First-principles data

CuLi₅O₃ (space group Imm2) by r2SCAN+U => magnetization M 0.00 μB/atom
IMo₃S₃ (space group R-3) by r2SCAN (remark: the magnetic order is undecided) => magnetization M 0.10 μB/atom
Al₂Ru₂Ti (space group I4/mmm) by r2SCAN => magnetization M 0.00 μB/atom
Ni3Si (space group I4/mmm) by r2SCAN => magnetization M 0.14 μB/atom
Be₂Br₆Pd (space group C2/m) by optB86b-vdW => magnetization M 0.00 μB/atom
EuIn₂Ni₂ (space group C2/m) by TASK => magnetization M 1.41 μB/atom
Au₂Hf (space group I4/mmm) by r2SCAN+rVV10 => magnetization M 0.06 μB/atom
CCoCuSc₂ (space group P4/mmm) by r2SCAN => magnetization M 0.00 μB/atom